{"compound": "monoclinic FrPu2Cl6", "space_group": "No. 12", "method": "r²SCAN+U", "unit cell volume (18 atoms) [Å³]": 724.7}
{"compound": "monoclinic scandium(III) oxide (Sc2O3)", "space_group": "No. 12", "method": "r²SCAN", "conventional cell volume [Å³]": 242.6, "number of formula units Z": 4, "volume per atom [Å³]": 12.13}
{"compound": "tetragonal Ni2C", "space_group": "No. 140", "method": "r²SCAN", "unit cell volume [Å³]": 104.0, "number of atoms in the cell": 12}
{"compound": "hexagonal diamond (carbon)", "method": "SevenNet-0 (machine-learned potential)", "conventional cell volume (4 atoms) [Å³]": 22.90, "volume per atom [Å³]": 5.724}
{"compound": "orthorhombic AgScAu2Si2", "space_group": "No. 38", "method": "r²SCAN+SOC", "unit cell volume [Å³]": 209.6, "number of formula units Z": 2}
{"compound": "tetragonal LaCu2PuO2Te2", "space_group": "No. 99", "method": "r²SCAN", "unit cell volume [Å³]": 160.1, "number of atoms in the cell": 8}
{"compound": "Co3Cu2", "space_group": "C2/m", "method": "MACE-MPA-0 (machine-learned potential)", "unit cell volume (Z = 2) [Å³]": 113.5, "volume per atom [Å³]": 11.35}
{"compound": "Ag3VS2Se2", "space_group": "Cmm2", "method": "GGA-PBEsol", "volume of the conventional unit cell [Å³]": 419.4, "number of formula units Z": 2}
{"compound": "orthorhombic LaZrNO2", "space_group": "No. 51", "method": "r²SCAN", "volume of the conventional unit cell [Å³]": 144.4, "number of atoms in the cell": 10}
{"compound": "BaGaON", "space_group": "Cmce", "method": "r²SCAN", "volume of the conventional unit cell [Å³]": 530.6, "number of formula units Z": 8, "volume per atom [Å³]": 16.58}
{"compound": "tetragonal La2FeAlO6", "space_group": "No. 123", "method": "GGA-PBEsol", "remark": "doubtful", "volume of the conventional unit cell [Å³]": 107.1, "number of formula units Z": 1}
{"compound": "monoclinic AlGa5PAs2Sb3", "space_group": "No. 6", "method": "GGA-PBE", "conventional cell volume (12 atoms) [Å³]": 315.0, "volume per atom [Å³]": 26.25}
{"compound": "orthorhombic CsCdAlSb2", "space_group": "No. 62", "method": "HSE06+D3", "unit cell volume (20 atoms) [Å³]": 612.2}
{"compound": "CsRbAgInBr6", "space_group": "F-43m", "method": "GGA-PBEsol", "cell volume (40 atoms) [Å³]": 1290, "volume per atom [Å³]": 32.25}
{"compound": "D023 hafnium trialuminide", "method": "HSEsol", "unit cell volume [Å³]": 267.0, "number of formula units Z": 4}
{"compound": "trigonal zinc indium selenide (ZnIn2Se4)", "space_group": "No. 156", "method": "rVV10", "volume of the unit cell [Å³]": 193.8, "number of atoms in the cell": 7, "volume per atom [Å³]": 27.69}